First-principles data

[Meep, on r2SCAN with the gap of HSE06] Sr₄Hf₃TiO₁₂ [P1̄]: wire-grid extinction ratio at 193 nm = 6.4 dB, wire-grid transmittance at 193 nm = 67 %
[Meep, on r2SCAN with the gap of HSE06] Ge₂Sb₂S₇ [Fdd2]: wire-grid extinction ratio at 193 nm = 38.8 dB, wire-grid transmittance at 193 nm = 26 %
[Meep, on r2SCAN with the gap of HSE06] Ba₃Ta₂Nb₄Si₄O₂₆ [Cm]: wire-grid extinction ratio at 193 nm = 37.0 dB, wire-grid transmittance at 193 nm = 29 %